First-principles data

crystal, symmetry, theory, result
MnO4P, P-1, r2SCAN+U, me* (3° from [001]) 0.97 mₑ; conduction-band effective mass at 9° from [1−10] 1.7 mₑ; conduction-band effective mass at 5° from [110] 12 mₑ
C11H10N2O5, P-1, r2SCAN+rVV10, electron effective mass along a direction 16° from [100] 2.2 mₑ; effective electron mass at 16° to the b* axis 12 mₑ; electron effective mass along a direction 5° from the reciprocal axis c* 27 mₑ